According to r²SCAN, Sc5FeZn4 (P4/mmm) has a Néel temperature TN of 655 K, a T_ord (mean field) of 1180 K and a Curie–Weiss θ of 1180 K.
According to r2SCAN+U, Mg2MnTaO6 (P1) has a bulk modulus B0 of 172 GPa.
According to r²SCAN, Sr2CaUO6 (P21/c) has a stiffness coefficient c11 of 181 GPa, a stiffness coefficient c12 of 81.5 GPa, a stiffness coefficient c13 of 74.5 GPa, a stiffness coefficient c22 of 184 GPa, a stiffness coefficient c23 of 70.3 GPa and a stiffness coefficient c33 of 170 GPa.
According to r²SCAN, CuSnP (P-6m2) has an unscreened free-carrier plasma energy ħω_p of 5.34 eV, a lowest principal unscreened plasma frequency of 4.45 eV, a lowest plasmon excitation energy of 16.29 eV, an absorptance averaged over the solar spectrum in the opaque limit of 40 %, a fraction of daylight transmitted by a 10-nm-thick film of 10 % and a spectral extent of optical hyperbolicity of 0.26 eV.
At the r2SCAN+rVV10 shifted to the HSE06 gap level, CaPb3Br8 (R-3m) shows a lowest photon energy with direct absorption coefficient α_dir ≥ 1 μm⁻¹ of 3.92 eV, a theoretical absorption onset relative to the band gap of 0.20 eV, a lowest photon energy with direct absorption coefficient α_dir ≥ 10 μm⁻¹ of 4.77 eV, an absorption coefficient at 589 nm from direct transitions of 0.00 per μm and a limiting efficiency of a 0.5-micrometre-thick solar cell based on the direct absorption spectrum of 0.1 %.
According to r2SCAN+rVV10, ordered Sn0.5Ge0.5Te (Pm) has a density ρ of 6.15 g/cm3, a decomposition energy (negative if stable) of 34 meV atom⁻¹ and a cohesion energy of 3.28 eV/atom.
At the HSE level, Ba3NbSn2O9 (P-3m1) shows a lowest zone-center optical phonon frequency (negative if imaginary) of -76.87 cm^-1.
At the PET-OMat-S (machine-learned potential) level, IrCu7 (Fm-3m) shows a lowest zone-center optical phonon frequency (negative if imaginary) of 91.89 cm^-1.
At the r²SCAN level, Sr5YIn6 (Immm) shows a minimum yttrium–indium bond distance d_min of 3.22 Å, a first-neighbor distance r(In–In) of 3.25 Å and a minimum strontium–indium bond distance d_min of 3.37 Å.
At the r²SCAN level, TlAuTe (Pbca) shows a net spin moment of 0.00 μ_B/atom.
At the SevenNet-0 (machine-learned potential) level, MoPtNi2 (I4/mmm) (remark: doubtful: it relaxed to a cell whose proportions differ from the given one's by over 8%) shows a lowest zone-center optical phonon frequency (negative if imaginary) of 106.6 cm^-1.
At the r²SCAN level, the gallium-sulfur pair (Ga_i–S_O) in monoclinic gallium oxide (remark: S_O–Ga_i(+5) may not be converged) shows a binding energy (energy released on pairing) for S_O^2+ + Ga_i^3+ → (S_O-Ga_i)^5+ of -0.93 eV.